Computed values

Formula  Symmetry  Method  Mean Bader atomic volume of cerium [Å3]  Mean Bader atomic volume of manganese [Å3]  Mean Bader atomic volume of aluminum [Å3]
CeMnAl2  Cmcm  r²SCAN  21.1  20.2  15.7